Simulation summary

r2SCAN predicts that VMoH4 (space group P4/mmm) has a total magnetic moment per formula unit of 0.00 μB.
r2SCAN predicts that NdNiGe3 (space group I4mm) (remark: 4f moments left out) has a total magnetic moment per formula unit of 0.00 μB.
r2SCANh predicts that CsK(ClO4)2 (space group R-3m) has a total magnetic moment per formula unit of 0.00 μB.
PBE gives AgF4 (space group P21/c) a total magnetic moment per formula unit of 0.18 μB.
PBEsol gives UNi2As2 (space group P4/nmm) (remark: other calculations of this phase find no net moment) a total magnetic moment per formula unit of 2.18 μB.
PBE0 gives Ba2SiO3(CN2) (space group P-62m) a total magnetic moment per formula unit of 0.00 μB.
r2SCAN gives GdYCu2O2Se2 (space group P4mm) a total magnetic moment per formula unit of 0.00 μB.
PBE gives A15 V3As (space group Pm-3n) a total magnetic moment per formula unit of 0.00 μB.
r2SCAN+U predicts that CaU(PO4)2 (space group Pnma) has a total magnetic moment per formula unit of 2.00 μB.
HSE06 predicts that MoRu (space group Pm-3m) (remark: another spin order may be lower) has a total magnetic moment per formula unit of 1.61 μB.
r2SCAN+rVV10 gives hafnium trisulphide (space group P21/m) a total magnetic moment per formula unit of 0.00 μB.
r2SCAN+U predicts that double perovskite LiLa2MoO6 has a total magnetic moment per formula unit of 1.0 μB.
LDA gives Y2MnPt4As3 (space group P-4m2) (remark: another spin order may be lower) a total magnetic moment per formula unit of 4.01 μB.
PW91 gives Fe5CuSe6 (space group R-3) (remark: another spin order may be lower) a total magnetic moment per formula unit of 10.07 μB.
HSE06 gives Zn5SbO7F (space group Cm) a total magnetic moment per formula unit of 0.00 μB.
PBE predicts that CuVCl4 (space group I-4) has a total magnetic moment per formula unit of 2.00 μB.